First-principles data

Task: estimate the r2SCAN result for Co3FeN4 (I-42m).
Answer: convex hull distance ΔE_hull 129 meV per atom, E_coh per atom 4.68 eV atom⁻¹, electronic DOS g(E_F) 0.48 per eV per atom, band value of the electronic specific heat coefficient 9.04 mJ/(mol K²) and ρ_calc 6.29 g/cm³

Task: estimate the a learned potential, harmonic, on a structure that the potential relaxed and DFT didn't result for CuSc7In6Se14 (R3).
Answer: ω_upper/ω_lower of the lowest phonon gap (MLIP, 1 if none) 1.05, ZPE (MLIP) 24.6 meV per atom and vibrational entropy at 298 K from a machine-learning potential 1142 J/(mol K)

Task: estimate the r2SCAN result for Y2Ni3Al9 (C2/c).
Answer: convex hull distance ΔE_hull 14 meV per atom, E_coh per atom 4.48 eV atom⁻¹, electronic DOS g(E_F) 0.43 per eV per atom, band value of the electronic specific heat coefficient 14.1 mJ/(mol K²) and ρ_calc 4.50 g/cm³

Task: estimate the r2SCAN result for ZnAlON (Pca21).
Answer: isochoric molar heat capacity at 50 K 10.8 J/(mol K), isochoric molar heat capacity at 100 K 27.2 J/(mol K), isochoric molar heat capacity at 200 K 52.8 J/(mol K), isochoric molar heat capacity at 298 K 69.6 J/(mol K), isochoric molar heat capacity at 600 K 89.6 J/(mol K) and isochoric molar heat capacity at 1000 K 96.0 J/(mol K)

Task: estimate the r2SCAN result for Ca3Au4Sn4 (Immm).
Answer: convex hull distance ΔE_hull 82 meV per atom, E_coh per atom 3.60 eV atom⁻¹, electronic DOS g(E_F) 0.37 per eV per atom, band value of the electronic specific heat coefficient 9.7 mJ/(mol K²), ρ_calc 8.70 g/cm³ and formation energy with SOC -0.615 eV atom⁻¹

Task: estimate the PBEsol+DMFT result for La3RhZn3Sn2 (P-62m).
Answer: Sommerfeld coefficient 8.379 mJ/(mol K²)

Task: estimate the r2SCAN+rVV10 result for Cu2ZnGeTe4 (I-4).
Answer: isochoric molar heat capacity at 50 K 81.6 J/(mol K), isochoric molar heat capacity at 100 K 145.6 J/(mol K), isochoric molar heat capacity at 200 K 183.2 J/(mol K), isochoric molar heat capacity at 298 K 192.0 J/(mol K), isochoric molar heat capacity at 600 K 197.6 J/(mol K) and isochoric molar heat capacity at 1000 K 199.2 J/(mol K)

Task: estimate the r2SCAN result for CaSnN2 (R-3m).
Answer: isochoric molar heat capacity at 50 K 8.8 J/(mol K), isochoric molar heat capacity at 100 K 30.8 J/(mol K), isochoric molar heat capacity at 200 K 63.2 J/(mol K), isochoric molar heat capacity at 298 K 79.2 J/(mol K), isochoric molar heat capacity at 600 K 94.0 J/(mol K) and isochoric molar heat capacity at 1000 K 97.6 J/(mol K)